Q: What does DFT-r2SCAN give for Zn7P (space group Fm-3m)?
A: The volume is 15 Å³ per atom.

Q: What does DFT-PBEsol give for HfTiN (space group P4/nmm)?
A: The volume is 13 Å³ per atom.